[DFT (r2SCAN)] HoOH (space group F-43m, no. 216) (remark: other calculations of this phase find no net moment): total magnetic moment = 4.00 μB per formula unit
[OFR2] B2 SmRh (remark: other calculations of this phase find no net moment): total magnetic moment = 5.36 μB per formula unit
[r2SCAN+rVV10] InTe (space group Pnnm, no. 58): total magnetic moment = 0.00 μB per formula unit
[DFT (r2SCAN)] Rh2HfIn (space group I4/mmm, no. 139): total magnetic moment = 0.00 μB per formula unit
[r2SCAN+rVV10] Rb3Y3NpSe8 (space group R-3m, no. 166): total magnetic moment = 0.00 μB per formula unit
[DFT (r2SCAN)] KCdP7 (space group P321): total magnetic moment = 0.00 μB per formula unit
[DFT (r2SCAN)] Pd15Cu4Au (space group P4/mmm, no. 123): total magnetic moment = 0.00 μB per formula unit
[r2SCAN+rVV10] Sc2SiP (space group Cmcm, no. 63): total magnetic moment = 0.00 μB per formula unit
[DFT (LDA)] Mn3ZnTe4 (space group P-43m, no. 215) (remark: other calculations of this phase find no net moment): total magnetic moment = 13.92 μB per formula unit
[DFT (r2SCAN)] KCrTe2 (space group R-3m, no. 166) (remark: the magnetic order is undecided): total magnetic moment = 3.0 μB per formula unit
[PBE+U] Cu2Mn5Si4O14 (space group P-1) (remark: another spin order may be lower): total magnetic moment = 5.0 μB per formula unit
[HSE06+D3] SiSF8 (space group R3m, no. 160): total magnetic moment = 0.00 μB per formula unit